Calculated properties

rhombohedral CuO$_2$Sc, Mg substitutional on Cu (Mg$_\text{Cu}$), in the growth that favours it most
functional: r2SCAN with HSE06 band edges
formation energy at the VBM for charge state +1: 1.01 eV
formation energy at the VBM for charge state 0: 3.59 eV
formation energy at the VBM for charge state -1: 6.41 eV